Computed values

GaInLi2Se4 (I-4)
functional: r2SCAN+rVV10
unit cell volume (16 atoms): 390.4 Å³